* NaLiCdO₂ (P3m1, trigonal), +3% biaxial strain in the (11-20) plane, other dimensions held: r²SCANh computed smallest direct gap 2.092 eV
* LaSc₂O₄ (Cmcm, orthorhombic): DFT-HSE06 computed band gap 0.0 eV
* Sr₃SnBr₄F₄ (P4mm, tetragonal): DFT-r2SCAN electron density of states mass 0.89 m_e, effective density of conduction states at 300 K 2.1e+19 per cm³, distance to the next conduction band 1.89 eV, hole mass 1.3 m_e, hole density of states mass 2.9 m_e, effective density of valence states at 300 K 1.2e+20 per cm³
* La2YMgCo (P4/mmm): DFT-r2SCAN unscreened plasma energy of free electrons 3.57 eV, lowest plasmon 10.67 eV, plasmonic quality −ε1/ε2 at 633 nm 0.41, sunlight absorbed by an opaque piece 38 %, daylight through a 10 nm film 32 %, width of hyperbolic range 0.00 eV
* I4/mcm TiSb2(101) on P-3m1 Ag2BaS2(10-11): r²SCAN+rVV10 (remark: this method failed a lab check: work of separation) work of separation 0.71 J/m²
* CsNa2CuS2 (I4/mmm): SevenNet-0 (machine-learned potential) lowest optical phonon at the zone centre (negative if imaginary) 34.55 cm⁻¹
* C13H13N5S (P-1): r²SCAN+rVV10 shifted to the HSE06 gap refractive index at 589 nm (at 30° from a) 1.54, refractive index at 589 nm (at 20° from b) 2.00, refractive index at 589 nm (perpendicular to the ab plane) 2.09
* Ni3Sn (Pmmn), (010) surface, ending in half a plane of NiSn over 2 Ni: DFT-r2SCAN tensile surface stress averaged over directions 1.2 N/m